1. bismuth tetratitanate (P1̄, No. 2), S replacing O (S_O) (site 5 of 6), substituted fraction x = 1/22: mBEEF (remark: doubtful: it includes the strain energy of another functional's geometry) energy of substitution 4.2 eV
2. TiNi₆Ga (P4/mmm, No. 123): r²SCAN+SOC magnetization due to electron spin 0.07 T
3. WMo3Te4Se4 (P3m1): r²SCAN+rVV10 band gap pressure coefficient 53.2 meV/GPa, calculated derivative of the band gap with respect to ln V -1.96 eV, calculated direct band gap deformation potential ∂E_g,dir/∂ln V -1.96 eV, inverse volume compressibility 36.8 GPa
4. PdPtB (P2/m, No. 10), +0.75% isotropic strain within the (001) plane: OFR2 DOS within ~0.2 eV of E_F 0.275 states/eV per atom
5. mercurous perrhenate (P2₁/c, No. 14): r²SCAN and r²SCAN+rVV10 static k value 9
6. KHgBiBr3Cl3 (P1): AM05 formation energy -1.1 eV per atom
7. disilver chromate (Fd3̄m, No. 227), n-type carriers: HSE06+SOC highest power factor normalised by the relaxation time at 300 K 31 ×10¹⁰ W/(m K² s), highest power factor normalised by the relaxation time at 600 K 52 ×10¹⁰ W/(m K² s), highest power factor normalised by the relaxation time at 900 K 55 ×10¹⁰ W/(m K² s)
8. YRh4Sn (F-43m): r2SCAN number of electrons in occupied 4d states per Y atom 2.2, band center ε_4d − E_F of occupied Y states -2.57 eV, number of electrons in occupied 4d states per Rh atom 8.3, band center ε_4d − E_F of occupied Rh states -2.46 eV, number of electrons in occupied 5s states per Sn atom 1.4, band center ε_5s − E_F of occupied Sn states -7.86 eV